Calculated properties

When AlAuHf (space group P-62m) is calculated with PBEsol, the average DOS within approximately ±0.2 eV of the Fermi level is 0.362 states/eV per atom and the energy per atom referenced to the F-43m structure is -68.41 meV atom⁻¹.
We ran SG4 on Ag4BaZn4(001) surface (space group I4/m) (9.1 Å thick film) (remark: doubtful) and found that its average DOS within approximately ±0.2 eV of the Fermi level is 0.420 states/eV per atom.
We ran rVV10 on Ca2CuP2Pd (space group P-6m2) and found that its average DOS within approximately ±0.2 eV of the Fermi level is 0.265 states/eV per atom.
When AsLaRh (space group I41md) (biaxially strained by -0.75% in the (001) plane) is calculated with r2SCAN, the average DOS within approximately ±0.2 eV of the Fermi level is 0.516 states/eV per atom, the E_strain is 0.918 meV atom⁻¹ and the average of the two in-plane principal stresses (tension taken as positive) is -0.863 GPa.
When Co5Ni2Rh(100) surface (space group Pmmn) (10.1 Å thick film) is calculated with HSE06 (remark: doubtful: the cells may be in different spin or electronic states, so their differences needn't come from the stated change), the average DOS within approximately ±0.2 eV of the Fermi level is 0.208 states/eV per atom, the spin polarisation in the vicinity of the Fermi level is -8.24 % and the largest on-site spin moment is 2.216 μB.
When Cu3Mg3Y(0001) surface (space group P63/m) (10.9 Å thick film) is calculated with PBEsol, the average DOS within approximately ±0.2 eV of the Fermi level is 0.539 states/eV per atom.
When BCaPd3 (space group Pm-3m) is calculated with r2SCAN, the average DOS within approximately ±0.2 eV of the Fermi level is 0.683 states/eV per atom, the elastic stiffness coefficient c11 is 198.7 GPa, the elastic stiffness coefficient c12 is 100.8 GPa and the elastic stiffness coefficient c44 is -5.48 GPa.
We ran r2SCAN on C5Si4Ti (space group Cm) and found that its average DOS within approximately ±0.2 eV of the Fermi level is 0.250 states/eV per atom.
We ran PBEsol on Nb5Hf (space group C2/m) (-1% uniaxial strain along [100]) and found that its average DOS within approximately ±0.2 eV of the Fermi level is 1.516 states/eV per atom, its E_strain is 0.303 meV atom⁻¹ and its longitudinal stress in uniaxial tension (+) or compression (−) is -0.622 GPa.
We ran r2SCAN+rVV10 on an atomically thin sheet of HfS6TaZr (ε_biax = +2.4% in plane) and found that its average DOS within approximately ±0.2 eV of the Fermi level is 0.405 states/eV per atom.
When La2Ni2Au (space group Cmmm) (-1.6% biaxial strain in the (001) plane) is calculated with r2SCAN, the average DOS within approximately ±0.2 eV of the Fermi level is 0.766 states/eV per atom, the E_strain is 4.034 meV atom⁻¹ and the average of the two in-plane principal stresses (tension taken as positive) is -1.944 GPa.
When BNi (space group Cmcm) (-4.5% [010] uniaxial strain) is calculated with AM05, the average DOS within approximately ±0.2 eV of the Fermi level is 0.309 states/eV per atom, the average electron speed at the Fermi level is 4.335 10⁵ m/s, the E_strain is 21.73 meV atom⁻¹ and the longitudinal stress in uniaxial tension (+) or compression (−) is -20.74 GPa.
We ran TM on IrRh2Zn (space group I4/mmm) and found that its average DOS within approximately ±0.2 eV of the Fermi level is 0.713 states/eV per atom and its average electron speed at the Fermi level is 3.662 10⁵ m/s.
We ran revTPSS on AlBiFe2O6 (space group P4/mmm) and found that its average DOS within approximately ±0.2 eV of the Fermi level is 0.445 states/eV per atom, its spin polarisation in the vicinity of the Fermi level is -37.53 % and its largest on-site spin moment is 2.715 μB.
We ran LDA on MgPdRhY (space group F-43m) (with the lattice vectors of MgYPdAg) and found that its average DOS within approximately ±0.2 eV of the Fermi level is 0.493 states/eV per atom and its average electron speed at the Fermi level is 4.732 10⁵ m/s.
When Ga2Mo3Ru3 (space group R3m) (biaxially strained by +2% in the (0001) plane) is calculated with optB86b-vdW, the average DOS within approximately ±0.2 eV of the Fermi level is 0.477 states/eV per atom.